Computed values

RaGa<sub>2</sub>O<sub>4</sub> (P6<sub>3</sub>22) by HSE06 -> theoretical band gap 4.58 eV
C<sub>19</sub>H<sub>30</sub>I<sub>2</sub>N<sub>5</sub>Rh (P1) by r²SCAN+rVV10 -> energy above hull 148 meV/atom, cohesive energy 4.48 eV/atom, density 2.04 g/cm³, formation energy with spin-orbit coupling -0.106 eV/atom
HfPd2Au4 (C2/m) by r²SCAN (remark: metallic, and in good metals electrons carry most of the heat) -> bulk over shear modulus 3.41, longitudinal sound speed 3.75 km/s, transverse sound speed 1.72 km/s, mean sound speed 1.94 km/s, Debye temperature 225 K, minimum lattice thermal conductivity 0.61 W/(m K)
CrMoF<sub>5</sub> (P2<sub>1</sub>/c) by r²SCAN+U -> field gradient Vzz (Cr) -5.26 ×10²¹ V/m², field gradient's asymmetry (Cr) 0.21, quadrupole coupling size (Cr) 19.1 MHz, highest NQR line (Cr) 9.60 MHz, field gradient Vzz (Mo) -4.71 ×10²¹ V/m², field gradient's asymmetry (Mo) 0.35
Ce2Pd2In (P4/mbm) by r²SCAN -> formation energy -0.81 eV/atom
LiP (P21/c) by r²SCAN -> vibrational free energy (50 K) 49 meV/atom, vibrational free energy (100 K) 47 meV/atom, vibrational free energy (200 K) 37 meV/atom, vibrational free energy (298 K) 17 meV/atom, vibrational free energy (600 K) -83 meV/atom, vibrational free energy (1000 K) -273 meV/atom
(11-26) MgHfBr<sub>6</sub> surface (R3) by r²SCAN+U -> surface energy 0.14 J/m2
HfNbGa2 (Amm2) by r²SCAN -> mean Bader basin volume (Hf) 15.2 Å³, mean Bader basin volume (Nb) 17.4 Å³, mean Bader basin volume (Ga) 18.4 Å³
Sc<sub>3</sub>Pt<sub>4</sub>Si<sub>4</sub> (Immm) by r²SCAN -> mean interband ε2 from 800 to 2500 nm 13
MnSiO<sub>3</sub> clinopyroxene, 600 K by r²SCAN+U -> median speed (heat carriers along the best direction) 2.4 km/s, median lifetime (heat carriers along the best direction) 0.77 ps
La2AuAl7 (P-4m2), on the lattice of Sr2AuAl7 by HSE06 -> theoretical band gap 0.00 eV
P-3m1 HfTe2(0001) on Cmc21 WP2(010) by r²SCAN+rVV10 -> work of separation 0.319 J/m², shortest distance across 3.19 Å, contact potential -0.174 eV
Ti<sub>2</sub>NbVO<sub>8</sub>F<sub>2</sub> (Cm) by HSE12s -> theoretical smallest direct gap 4.121 eV
alpha-GaPO<sub>4</sub>, self-trapped hole by r²SCAN -> trapping energy 0.93 eV, level above valence band 2.29 eV, distortion energy 1.36 eV, hopping barrier 0.39 eV
C<sub>11</sub>H<sub>6</sub>Li<sub>2</sub>N<sub>6</sub>O (Ima2) by r²SCAN+rVV10 -> electrons per atom (filled shells, C 2p) 2.6, band centre from the valence band top (filled shells, C 2p) -5.35 eV, electrons per atom (filled shells, O 2p) 4.6, band centre from the valence band top (filled shells, O 2p) -4.56 eV, electrons per atom (filled shells, N 2p) 3.6, band centre from the valence band top (filled shells, N 2p) -3.74 eV
AgZnGaTe<sub>3</sub> (Cm), antisite Ga on the Zn sublattice, at the defect's most favorable μ limit by r²SCAN+rVV10 with HSE06 band edges -> formation energy with Fermi level at valence band top (charge +1) -0.04 eV, formation energy with Fermi level at valence band top (charge 0) 0.92 eV, formation energy with Fermi level at valence band top (charge -1) 1.93 eV
orthorhombic CaAg(001)/tetragonal SrTiN<sub>2</sub>(001) interface by r²SCAN+rVV10 -> shortest distance across 2.37 Å, interface dipole 1.74 eV
CoAuO<sub>2</sub> (P6<sub>3</sub>/mmc), 300 K by r²SCAN+U -> lattice thermal conductivity 73 W/(m K), isotopically pure lattice thermal conductivity 73 W/(m K), lattice thermal conductivity in 100 nm grains 37 W/(m K), lattice thermal diffusivity 26 mm²/s, isochoric heat capacity 2.77 MJ/(m³ K), heat capacity weighted anharmonic linewidth percent of frequency 0.45
Ca<sub>2</sub>Pd<sub>6</sub>Ge (R-3m) by r²SCAN -> colour CIELAB (L*) 79, colour CIELAB (a*) -1, colour CIELAB (b*) -1, colour CIELAB (C*) 2
KMgBi (P4/nmm) by PBEsol -> volume 33.0 Å³/atom
C15H9NO3 (P-1) by HSE06 -> theoretical band gap 3.19 eV
InCrCl6 (C2) by r²SCAN+U+rVV10 -> highest phonon frequency 367 cm-1, highest longitudinal phonon frequency at gamma 360 cm-1, mean phonon frequency 193 cm-1, Debye temperature of the mean phonon frequency 370 K, widest phonon gap 26 cm-1, zero point energy 35.8 meV/atom
Ta3Rh5 (Cmmm) by HSE06 -> lowest optical phonon at the zone centre (negative if imaginary) 105.9 cm⁻¹
wurtzite GaN (P6<sub>3</sub>mc), Ga vacancy by HSE06 -> zero phonon line (electron capture at charge 0) 1.65 eV, relaxation energy (electron capture at charge 0) 0.49 eV, mean phonon energy (electron capture at charge 0) 47 meV, lower bound on the Huang Rhys factor (electron capture at charge 0) 10.5, emission peak if radiative (electron capture at charge 0) 1.16 eV
V6Cr5Rh (Immm) by r²SCAN -> nearest neighbours (V–Cr) 2.52 Å, nearest neighbours (V–Rh) 2.59 Å
La<sub>6</sub>PdSe<sub>5</sub> (C2/m) by r²SCAN+rVV10 -> plasma frequency 1.79 eV, rms Fermi velocity 2.77 ×10⁵ m/s, resistivity times mean free path 44.8 ×10⁻¹⁶ Ω m², lowest plasma frequency 1.64 eV, highest plasma frequency 1.95 eV, resistivity times mean free path along best axis 37.9 ×10⁻¹⁶ Ω m²
K<sub>5</sub>AgBr<sub>6</sub> (C2/m) by r²SCAN+rVV10 shifted to the HSE06 gap -> refractive index at long wavelengths 1.68, electronic permittivity 2.83, refractive index at 589 nm 1.71, birefringence at long wavelengths 0.003, birefringence at 589 nm 0.004, Abbe number 35
(110) LaMoO<sub>4</sub> surface (Cmcm), terminated by 2 O over Mo by r²SCAN+U -> surface energy 0.60 J/m2
pyrochlore Dy<sub>2</sub>Sn<sub>2</sub>O<sub>7</sub> by r²SCAN0 (remark: without LO-TO splitting) -> highest zone-center phonon frequency 788 cm-1
α-Zn<sub>2</sub>V<sub>2</sub>O<sub>7</sub>, uniaxial strain ∥ [001]: -1.5% by r²SCAN+rVV10 -> theoretical smallest direct gap 2.856 eV
CrMnRuGe (F-43m) by r²SCAN -> mean Bader charge (Cr) 0.59 e, mean Bader charge (Mn) 0.53 e, mean Bader charge (Ru) -0.84 e, mean Bader charge (Ge) -0.28 e
Rb2GeBr2I2 (I4/mmm) by PET-OMat-S (machine-learned potential) -> volume 41.5 Å³/atom